{"compound": "triclinic NaAsTeO5", "space_group": "P-1", "method": "HSE", "calculated least direct gap [eV]": 4.65, "calculated band gap with spin-orbit coupling [eV]": 4.59, "calculated least direct gap with spin-orbit coupling [eV]": 4.62}